Calculated properties

compound  space group  functional  remark  B/G  longitudinal acoustic velocity [km s⁻¹]  transverse speed of sound [km s⁻¹]  average sound velocity [km s⁻¹]  Debye temp. [K]  κ_ph,min [W/mK]
ErBi2O4I  #123  r2SCAN  -  1.74  3.87  2.21  2.45  277  0.66
RhPd2Pt9  P4/mmm  r2SCAN  metallic, and in good metals electrons carry most of the heat  3.54  4.23  1.92  2.16  260  0.73
MoPd5Ag2  #139  r2SCAN  metallic, and in good metals electrons carry most of the heat  2.60  4.72  2.38  2.67  319  0.85
LaTiVO6  P3  r2SCAN  -  2.64  6.43  3.23  3.62  460  1.3
CAs2O5  #1  r²SCAN+rVV10  -  1.60  3.90  2.28  2.52  312  0.81
Hf2AuIn  #123  r2SCAN  metallic, and in good metals electrons carry most of the heat  2.35  3.78  1.97  2.20  241  0.58
Cs2Li2TiTe4  #21  r²SCAN+rVV10  -  1.62  2.62  1.52  1.69  153  0.29
Hf2Ni2AlBi  #122  r2SCAN  -  1.62  4.71  2.74  3.04  342  0.81
UCo  I213  r2SCAN  -  2.96  4.36  2.11  2.37  284  0.77
Sr3MgZn2  #123  r2SCAN  metallic, and in good metals electrons carry most of the heat  1.52  3.57  2.12  2.34  221  0.43
Mg4Cu2Zn3  #12  r2SCAN  metallic, and in good metals electrons carry most of the heat  1.95  4.86  2.68  2.99  348  0.87
CoNi3  #139  r2SCAN  metallic, and in good metals electrons carry most of the heat  2.23  6.16  3.27  3.65  496  1.5
Sc5MgRu4  #123  r2SCAN  metallic, and in good metals electrons carry most of the heat  2.11  5.19  2.80  3.12  356  0.88
YNiAs2  #129  r2SCAN  metallic, and in good metals electrons carry most of the heat  2.21  4.87  2.59  2.89  327  0.81
C8H16N2O12Se2V2  #2  r²SCAN+rVV10  -  2.30  4.16  2.18  2.44  341  1.0
ZrF  R-3m  r²SCAN+rVV10  metallic, and in good metals electrons carry most of the heat  2.10  4.27  2.31  2.58  302  0.77
Sc3Ga3Al  #12  r2SCAN  metallic, and in good metals electrons carry most of the heat  1.60  5.87  3.43  3.81  424  0.99
perovskite CsCaH3  Pm-3m  r2SCAN  -  1.20  4.19  2.63  2.90  320  0.73
YPt2In3  P6/mmm  r2SCAN  metallic, and in good metals electrons carry most of the heat  2.58  3.99  2.01  2.26  243  0.58
Sc4Co2Pd  R-3m  r2SCAN  metallic, and in good metals electrons carry most of the heat  2.02  5.06  2.76  3.08  352  0.86
Ba2SiS4  Pnma  r²SCAN+rVV10  -  2.24  4.12  2.18  2.44  245  0.54
KI2  C2/m  r²SCAN+rVV10  -  2.23  2.21  1.17  1.31  109  0.20
YSc2In3Te6  #12  r²SCAN+rVV10  -  1.51  3.40  2.02  2.24  212  0.42
ordered YMg0.75Zn0.25  #123  r2SCAN  metallic, and in good metals electrons carry most of the heat  1.64  4.71  2.73  3.03  303  0.64
Pt5In  #12  r2SCAN  metallic, and in good metals electrons carry most of the heat  4.11  4.04  1.73  1.96  232  0.66
Ti4Co7Ge6  #229  r2SCAN  metallic, and in good metals electrons carry most of the heat  1.62  6.36  3.70  4.10  520  1.4
Ca2PdSi3  #69  r2SCAN  metallic, and in good metals electrons carry most of the heat  1.62  6.17  3.59  3.98  431  0.98
Mn4Co8GaSi3  R-3m  r2SCAN  metallic, and in good metals electrons carry most of the heat  1.85  7.00  3.93  4.37  585  1.7
Ta3Nb2W3  Immm  r2SCAN  metallic, and in good metals electrons carry most of the heat  3.66  4.51  2.02  2.28  263  0.72
YCuAuIn  #216  r2SCAN  metallic, and in good metals electrons carry most of the heat  3.53  3.72  1.69  1.90  210  0.54
PrPdAl  P-62m  r2SCAN  metallic, and in good metals electrons carry most of the heat  2.56  4.36  2.21  2.48  265  0.63
Rh2TaIn  #139  r2SCAN  metallic, and in good metals electrons carry most of the heat  2.83  5.00  2.45  2.75  326  0.87